First-principles data

formula; symmetry; case; method; Ead of O using r²SCAN [eV]; *OOH adsorption energy ΔE from r2SCAN [eV]; atomic oxygen adsorption energy minus OOH adsorption energy from the r²SCAN meta-GGA [eV]
tetragonal SrAuSi3; I4mm; (100) surface plane; r²SCAN; -1.757; 2.66; -4.42